Simulation summary

1. Ag₃YSe₃ (R3̄, no. 148): r²SCAN 11 component of the elastic stiffness tensor in Voigt notation 71.5 GPa, 12 component of the elastic stiffness tensor in Voigt notation 33.4 GPa, 13 component of the elastic stiffness tensor in Voigt notation 31.1 GPa, 33 component of the elastic stiffness tensor in Voigt notation 83.3 GPa, 44 component of the elastic stiffness tensor in Voigt notation 26.6 GPa, 14 component of the elastic stiffness tensor in Voigt notation 1.1 GPa
2. ScTaO4 (Pnc2): r²SCAN 44 component of the elastic stiffness tensor in Voigt notation 81.9 GPa, 55 component of the elastic stiffness tensor in Voigt notation 68.8 GPa, 66 component of the elastic stiffness tensor in Voigt notation 109 GPa
3. GaPt₂Ge (P2₁/m, no. 11): r²SCAN 46 component of the elastic stiffness tensor in Voigt notation -1.8 GPa
4. YSiO₂N (Cmcm, no. 63): r²SCAN 11 component of the elastic stiffness tensor in Voigt notation 192 GPa, 12 component of the elastic stiffness tensor in Voigt notation 61.5 GPa, 13 component of the elastic stiffness tensor in Voigt notation 122 GPa, 22 component of the elastic stiffness tensor in Voigt notation 210 GPa, 23 component of the elastic stiffness tensor in Voigt notation 120 GPa, 33 component of the elastic stiffness tensor in Voigt notation 289 GPa
5. AlGa₃Zn (P1̄, no. 2): r²SCAN 44 component of the elastic stiffness tensor in Voigt notation 22.0 GPa, 55 component of the elastic stiffness tensor in Voigt notation 21.9 GPa, 66 component of the elastic stiffness tensor in Voigt notation 24.2 GPa, 14 component of the elastic stiffness tensor in Voigt notation 2.6 GPa, 15 component of the elastic stiffness tensor in Voigt notation -12.4 GPa, 16 component of the elastic stiffness tensor in Voigt notation -10.6 GPa
6. YCo2SiC (Cmcm): r²SCAN 11 component of the elastic stiffness tensor in Voigt notation 298 GPa, 12 component of the elastic stiffness tensor in Voigt notation 112 GPa, 13 component of the elastic stiffness tensor in Voigt notation 120 GPa, 22 component of the elastic stiffness tensor in Voigt notation 367 GPa, 23 component of the elastic stiffness tensor in Voigt notation 75.9 GPa, 33 component of the elastic stiffness tensor in Voigt notation 338 GPa
7. AgCr(PO4)2 (P-1): r²SCAN+U 24 component of the elastic stiffness tensor in Voigt notation 30.0 GPa, 25 component of the elastic stiffness tensor in Voigt notation -2.9 GPa, 26 component of the elastic stiffness tensor in Voigt notation -13.3 GPa, 34 component of the elastic stiffness tensor in Voigt notation 23.4 GPa, 35 component of the elastic stiffness tensor in Voigt notation -8.7 GPa, 36 component of the elastic stiffness tensor in Voigt notation -14.4 GPa
8. In₄NiLa (Cmcm, no. 63): r²SCAN 44 component of the elastic stiffness tensor in Voigt notation 29.9 GPa, 55 component of the elastic stiffness tensor in Voigt notation 50.4 GPa, 66 component of the elastic stiffness tensor in Voigt notation 38.0 GPa